DFT results

formula & space group & system & functional & remark & result \\
\hline
BaCu₂GeS₄ & P3₁21, no. 152 & N at the S position (NS), 6c position, (x, y, z) = (0.09, 0.76, 0.5) & HSE & - & transition level above valence band (0/-1) 0.60 eV; transition level below conduction band (0/-1) 1.78 eV \\
Te₂O₅ & P2₁, no. 4 & C at the O position (CO), Wyckoff site 2a, x = 0.03, y = 0.65, z = 0.1 & r2SCAN with HSE06 band edges & further charges may be stable & transition level above valence band (+2/0) 1.59 eV; transition level below conduction band (+2/0) 1.57 eV; transition level above valence band (0/-2) 2.90 eV; transition level below conduction band (0/-2) 0.27 eV \\